half-Heusler NbRuSb (F-43m) / DFT (PBE) / unit-cell volume 237.1 Å³ / number of atoms in the cell 12